Simulation summary

| compound | symmetry | functional | r2SCAN logarithmically averaged phonon energy ħω_log [meV] | defect-free London length λ$_L$ with the r2SCAN functional [nm] | intrinsic coherence length ξ$_0$ from r²SCAN [nm] | r2SCAN superconducting gap anisotropy on the Fermi surface [%] | twice the first moment of the Eliashberg function α²F(ω) in r2SCAN [meV²] | depairing critical current density in the clean limit [MA/cm²] |
|---|---|---|---|---|---|---|---|---|
| Nb$_2$ZrN | P4/nmm | DFT-r2SCAN | 15.9 | 56 | 23 | 47 | 475 | 135 |